{"formula": "Ca3AsBr3", "sg": "Pm-3m", "xc": "r2SCAN+rVV10", "volume of the unit cell (7 atoms) [Å³]": 204.2, "volume per atom [Å³]": 29.17}
{"formula": "CsInClBr", "sg": "P4mm", "xc": "MACE-MPA-0 (machine-learned potential)", "conventional cell volume (4 atoms) [Å³]": 142.0, "volume per atom [Å³]": 35.51}
{"formula": "CuGaF6", "sg": "R-3", "xc": "r2SCAN", "cell volume (hexagonal axes, 24 atoms) [Å³]": 266.6}
{"formula": "ZrPd6Pt2", "sg": "C2/m", "xc": "r2SCAN", "volume of the conventional unit cell [Å³]": 279.9, "number of atoms in the cell": 18}
{"formula": "MgSc2O4", "sg": "Fd-3m", "xc": "PBE0", "cell volume V (56 atoms) [Å³]": 668.1}
{"formula": "SnSiC2", "sg": "P6_3mc", "xc": "PBE", "unit cell volume (8 atoms) [Å³]": 106.8}
{"formula": "SrAu2Al3", "sg": "P6/mmm", "xc": "PBE", "unit cell volume (6 atoms) [Å³]": 122.3, "volume per atom [Å³]": 20.39}
{"formula": "Rb4InAsCl12", "sg": "P4/mmm", "xc": "r2SCAN+rVV10", "volume of the unit cell (18 atoms) [Å³]": 488.3}
{"formula": "Ga2AlAs2Sb", "sg": "I-4m2", "xc": "PBE", "unit-cell volume (12 atoms) [Å³]": 308.7, "volume per atom [Å³]": 25.73}
{"formula": "BaCuTiS3", "sg": "Cmcm", "xc": "r2SCAN", "cell volume V [Å³]": 492.5, "number of formula units Z": 4}
{"formula": "SiGe", "sg": "P3m1", "xc": "r2SCAN", "cell volume (10 atoms) [Å³]": 213.0}
{"formula": "Sc4CoRu3", "sg": "I4/mmm", "xc": "r2SCAN", "unit cell volume (Z = 2) [Å³]": 258.7}
{"formula": "Sn4HgSeTe4", "sg": "I4mm", "xc": "LDA", "cell volume V (20 atoms) [Å³]": 576.2}
{"formula": "GeSi2N4", "sg": "Pm", "xc": "SevenNet-0 (machine-learned potential)", "volume of the conventional unit cell [Å³]": 157.5, "number of formula units Z": 2}
{"formula": "ScAuC2", "sg": "P4/nmm", "xc": "PET-OMat-S (machine-learned potential)", "unit-cell volume [Å³]": 107.4, "number of atoms in the cell": 8}
{"formula": "P3N3Br3F3", "sg": "Cmc2_1", "xc": "r2SCAN+rVV10", "volume of the unit cell (Z = 4) [Å³]": 945.1}